MS2 run on SnPbTe2 (space group R-3m, no. 166) finished: unit cell volume (hexagonal axes, Z = 3) = 384.7 Å³
r2SCAN+rVV10 run on PuLaBr5 (space group P21/m, no. 11) finished: cell volume = 444.2 Å³, number of atoms in the cell = 14
GFN1-xTB (tight binding) run on PbSi3C2Ge2 (space group P3m1) finished: cell volume V = 138.8 Å³, number of atoms in the cell = 8, volume per atom = 17.35 Å³
r2SCAN+rVV10 run on ZrI2 (space group R3m, no. 160) finished: unit cell volume (hexagonal axes) = 277.9 Å³, number of formula units Z = 3
DFT (PBEsol) run on Hf2Si (space group I4/mcm) finished: unit-cell volume (Z = 4) = 218.0 Å³
DFT (PBE) run on AlGaNAs (space group Pmm2, no. 25) finished: unit cell volume = 66.33 Å³, number of formula units Z = 1
DFT (PBEsol) run on Ni3CoAgNb (space group R3m, no. 160) finished: cell volume (hexagonal axes) = 219.9 Å³, number of formula units Z = 3
r2SCAN+SOC run on WSnCu6SeS7 (space group R3m, no. 160) finished: volume of the conventional unit cell (hexagonal axes, Z = 3) = 970.0 Å³
DFT (r2SCAN) run on AlAu2Mn (space group Pmmm, no. 47) finished: cell volume V (Z = 1) = 64.73 Å³
DFT (r2SCAN) run on GaCrRhO6 (space group P42nm) finished: unit cell volume (Z = 2) = 178.7 Å³
DFT (PBE) run on Ga2AlP3 (space group P63mc) finished: cell volume V = 250.5 Å³, number of formula units Z = 2
DFT (r2SCAN) run on Li2ZnO2 (space group R-3m) finished: unit cell volume (hexagonal axes) = 169.7 Å³, number of formula units Z = 3, volume per atom = 11.31 Å³
DFT (r2SCAN) run on A7 Sb finished: volume of the conventional unit cell (hexagonal axes) = 189.5 Å³, number of atoms in the cell = 6, volume per atom = 31.58 Å³
rev-vdW-DF2 run on GeSe (space group P63/mmc, no. 194) finished: unit-cell volume = 91.53 Å³, number of atoms in the cell = 4
optB88-vdW run on SnPb3Se4 (space group R-3m, no. 166) finished: unit cell volume (hexagonal axes) = 703.8 Å³, number of atoms in the cell = 24, volume per atom = 29.32 Å³
DFT (PBEsol) run on Mg2GaSbN4 (space group Pmn21) finished: cell volume (16 atoms) = 205.8 Å³
DFT (r2SCAN) run on SrPdZn2Si (space group Imm2) finished: unit cell volume (10 atoms) = 192.6 Å³
r2SCAN+U+rVV10 run on MnNH·NH3 (space group P21/c) finished: cell volume = 259.3 Å³, number of formula units Z = 4
hybrid DFT (HSE06) run on SnRh2Ca2SiN2 (space group P21/m, no. 11) finished: unit cell volume (16 atoms) = 279.1 Å³
DFT (r2SCAN) run on AlFe5Hf2B2 (space group P4/mbm, no. 127) finished: unit-cell volume = 231.8 Å³, number of atoms in the cell = 20
DFT (PBE) run on ZnPbSSe (space group Pmm2, no. 25) finished: conventional cell volume = 105.9 Å³, number of formula units Z = 1
mBEEF run on Ge2SnSSe2 (space group P-3m1) finished: cell volume V (Z = 1) = 138.8 Å³
r2SCANh run on AgRbCs2F6 (space group Fm-3m, no. 225) finished: conventional cell volume = 825.2 Å³, number of formula units Z = 4
DFT (r2SCAN) run on AlNb4Ti (space group P21/m, no. 11) finished: conventional cell volume = 209.8 Å³, number of formula units Z = 2, volume per atom = 17.48 Å³
DFT (PBEsol) run on AlGa2BSb4 (space group P-42m, no. 111) finished: unit cell volume (Z = 1) = 206.5 Å³
r2SCAN+D4 run on Hg3Cs2S4 (space group Ibam, no. 72) finished: unit cell volume (36 atoms) = 1065 Å³, volume per atom = 29.57 Å³
DFT (r2SCAN) run on layered CrLiO2 (space group R-3m, no. 166) finished: unit cell volume (hexagonal axes) = 105.3 Å³, number of atoms in the cell = 12
SCAN+rVV10 run on InRb2CsBr2Cl2 (space group P2/m, no. 10) finished: cell volume (Z = 1) = 308.1 Å³
BEEF-vdW run on In2GaAlSb4 (space group P3m1) finished: unit cell volume = 271.4 Å³, number of formula units Z = 1
DFT (r2SCAN) run on AlGaIn2Sb3As (space group P1, no. 1) finished: unit cell volume = 241.9 Å³, number of formula units Z = 1, volume per atom = 30.23 Å³
DFT (r2SCAN) run on Au2Na2SeS5 (space group C2, no. 5) finished: volume of the conventional unit cell (20 atoms) = 484.9 Å³
PET-OMat-S (machine-learned potential) run on Pb3Ta3Se4S2 (space group P321, no. 150) finished: unit-cell volume = 288.3 Å³, number of formula units Z = 1